r2SCAN+U predicts that CaMn(CO3)2 (R-3, no. 148) has a unit-cell volume (hexagonal axes, 30 atoms) of 337.2 Å³ and a volume per atom of 11.24 Å³.
r2SCAN meta-GGA gives zircon-type LuVO4 (I41/amd) a unit-cell volume (Z = 4) of 307.9 Å³.
PET-OMat-S (machine-learned potential) gives In5AlP2As4 (P4mm) a unit-cell volume (Z = 1) of 272.6 Å³.
r2SCAN+rVV10 gives Bi6GeSe10 (R-3m, no. 166) a unit-cell volume (hexagonal axes, Z = 3) of 1439 Å³.
r2SCAN meta-GGA predicts that Fr2AgF6 (I4/mmm, no. 139) has a unit-cell volume (18 atoms) of 396.2 Å³ and a volume per atom of 22.01 Å³.
r2SCAN+rVV10 gives Li2CaTa2O7 (I4/mmm, no. 139) a unit-cell volume of 276.2 Å³, a number of atoms in the cell of 24 and a volume per atom of 11.51 Å³.
HSE06 hybrid DFT predicts that Cu2RhIrRe2S8 (I-42m, no. 121) has a unit-cell volume (Z = 8) of 1864 Å³ and a volume per atom of 16.64 Å³.
PBE+U predicts that Rb2Co2Nb4O13 (C2/m) has a unit-cell volume (Z = 2) of 621.6 Å³.
r2SCAN meta-GGA gives AuIn (P4/nmm, no. 129) a unit-cell volume (4 atoms) of 87.64 Å³.
r2SCAN meta-GGA predicts that AcAuSb (P63/mmc, no. 194) has a unit-cell volume of 352.1 Å³ and a number of formula units Z of 4.
DFT (PBEsol) predicts that BaGa2SiIn (Fmm2, no. 42) has a unit-cell volume of 463.6 Å³ and a number of atoms in the cell of 20.
OFR2 gives SrMg6Al2 (P4/mmm, no. 123) a unit-cell volume of 213.8 Å³ and a number of formula units Z of 1.
MACE-MPA-0 (machine-learned potential) predicts that SrPt5 (P6/mmm, no. 191) has a unit-cell volume of 115.2 Å³ and a number of formula units Z of 1.
r2SCAN+D4 gives KH2N (P21/m) a unit-cell volume (8 atoms) of 103.1 Å³.
r2SCAN meta-GGA predicts that Be4Cl3F5 (P1) has a unit-cell volume of 190.1 Å³ and a number of atoms in the cell of 12.
PET-MAD-S 1.6 (machine-learned potential) predicts that Sn3Si2C3 (Fmm2, no. 42) has a unit-cell volume (Z = 4) of 571.1 Å³.
WC predicts that hcp Sn (P63/mmc) has a unit-cell volume of 52.79 Å³ and a number of atoms in the cell of 2.
DFT (PBEsol) gives Mg3RuPd2Pb3 (P-62m, no. 189) a unit-cell volume of 175.7 Å³ and a number of atoms in the cell of 9.
DFT (PBEsol) predicts that PdPtSi2 (Pmn21, no. 31) has a unit-cell volume of 117.7 Å³, a number of formula units Z of 2 and a volume per atom of 14.72 Å³.
DFT (PBEsol) gives Hf3S (R-3c) a unit-cell volume (hexagonal axes) of 483.4 Å³, a number of formula units Z of 6 and a volume per atom of 20.14 Å³.
r2SCAN meta-GGA gives Cu2AuIn2 (P3m1, no. 156) a unit-cell volume of 89.12 Å³ and a number of atoms in the cell of 5.
r2SCAN meta-GGA gives BaNbCN (P4/nmm) a unit-cell volume of 145.8 Å³, a number of atoms in the cell of 8 and a volume per atom of 18.23 Å³.
PET-OMAD-S (machine-learned potential) gives SrGaSi (P-6m2) a unit-cell volume (3 atoms) of 69.35 Å³ and a volume per atom of 23.12 Å³.
HSE06 hybrid DFT predicts that TiNb2Ga (P42/mmc, no. 131) has a unit-cell volume (Z = 2) of 133.8 Å³ and a volume per atom of 16.72 Å³.